DFT results

formula	symmetry	theory	result
TiCu₃Al	Cmcm	MACE-MPA-0 (machine-learned potential)	volume of the unit cell 266.9 Å³; number of atoms in the cell 20
In4AlN3As2	Cm	PET-OMAD-S (machine-learned potential)	volume of the unit cell 367.3 Å³; number of atoms in the cell 20; volume per atom 18.36 Å³
Sc5RuGa4	P4/mmm	r2SCAN meta-GGA	volume of the unit cell (Z = 1) 181.7 Å³
CdCl2-type NiCl2	R-3m	DFT (PBE)	volume of the unit cell (hexagonal axes) 211.5 Å³; number of formula units Z 3